double perovskite Ca2MnO6Re by DFT (r2SCAN) -> unit cell volume (Z = 2) 233.6 Å³
Au2BaCaZn2 [No. 164] by optB88-vdW -> unit cell volume 144.5 Å³, number of formula units Z 1
Ga4O8Sn [No. 12] by DFT (r2SCAN) -> unit-cell volume (Z = 2) 301.6 Å³
Bi2MnNb [No. 164] by DFT-PBE -> unit cell volume 95.00 Å³, number of formula units Z 1
TiGeO4 [I-4m2] by MACE-MPA-0 (machine-learned potential) -> cell volume V (12 atoms) 136.9 Å³
B4Ca2Co4NO [No. 65] by hybrid DFT (HSE06) -> cell volume 242.9 Å³, number of atoms in the cell 24
CrCu2O24P6Ti3 [No. 1] by r²SCAN+U -> conventional cell volume (36 atoms) 437.4 Å³, volume per atom 12.15 Å³
Cu2InSb [No. 26] by GAM (remark: doubtful: it relaxed to a cell whose proportions differ from the given one's by over 8%) -> volume of the conventional unit cell 152.0 Å³, number of formula units Z 2